First-principles data

DFT-r2SCAN run on Sc3Au2Zn (P-3m1, No. 164) finished: shear modulus = 41.6 GPa, Young modulus = 110 GPa, Poisson ratio = 0.32, crystal density = 8.60 g cm⁻³, bulk modulus (K) = 103 GPa, universal anisotropy index A^U = 0.69
DFT-r2SCAN run on Ta7Mo5 (Cmmm, No. 65) finished: shear modulus = 75.1 GPa, Young modulus = 203 GPa, Poisson ratio = 0.35, crystal density = 14.3 g cm⁻³, bulk modulus (K) = 230 GPa, universal anisotropy index A^U = 0.18
DFT-r2SCAN run on NaAuIn2 (Cmcm, No. 63) finished: shear modulus = 22.8 GPa, Young modulus = 59.6 GPa, Poisson ratio = 0.31, crystal density = 8.07 g cm⁻³, bulk modulus (K) = 51.9 GPa, universal anisotropy index A^U = 0.36
r²SCAN+U run on SrBi3Fe3TiO12 (R3) finished: shear modulus = 53 GPa, Young modulus = 137 GPa
r²SCAN+rVV10 run on Ti2AsSe6 (C2/m, No. 12) finished: shear modulus = 16.2 GPa, Young modulus = 42.1 GPa, Poisson ratio = 0.30, crystal density = 5.15 g cm⁻³, bulk modulus (K) = 27.3 GPa, universal anisotropy index A^U = 7.1
DFT-r2SCAN run on ErFeSi (P4/nmm, No. 129) finished: shear modulus = 62 GPa, Young modulus = 154 GPa
DFT-r2SCAN run on CaGa (R-3m) finished: shear modulus = 21 GPa, Young modulus = 51 GPa
DFT-r2SCAN run on MnFeCo2 (Imm2, No. 44) finished: shear modulus = 106 GPa, Young modulus = 265 GPa, Poisson ratio = 0.24, crystal density = 8.06 g cm⁻³, bulk modulus (K) = 173 GPa, universal anisotropy index A^U = 0.57